Calculated properties

Calculations on La2AuAg3 (Pmm2) (at 4 GPa) with DFT-PBEsol yield a lowest zone-center optical phonon frequency (negative if imaginary) of 57.46 cm-1.
Calculations on C$_{2}$H$_{4}$CuN$_{8}$O$_{2}$ (P-1) with r2SCAN+rVV10 yield an energy above the convex hull of 280 meV per atom, a cohesive energy (E$_{coh}$) of 4.43 eV/atom and a volumetric mass density of 2.45 g/cm3.